Computed values

r2SCAN+rVV10 shifted to the HSE06 gap predicts that Sr₂Cs₃Br₅Cl₂ (space group I4/mmm, tetragonal) has an E_onset (direct absorption, α = 1/μm) of 5.78 eV, a calculated absorption edge offset above Eg of 0.24 eV, an E_onset (direct absorption, α = 10/μm) of 6.73 eV, an optical absorption coefficient for vertical transitions at a wavelength of 589 nm of 0.00 per μm and a theoretical maximum power conversion efficiency of a 0.5 μm thick solar cell from direct absorption of 0.0 %.
r2SCAN+U shifted to the HSE06 gap gives yttrium chromium borate (space group R32, rhombohedral) an E_onset (direct absorption, α = 1/μm) of 5.02 eV, a calculated absorption edge offset above Eg of 0.20 eV, an E_onset (direct absorption, α = 10/μm) of 5.40 eV, an optical absorption coefficient for vertical transitions at a wavelength of 589 nm of 0.00 per μm and a theoretical maximum power conversion efficiency of a 0.5 μm thick solar cell from direct absorption of 0.0 %.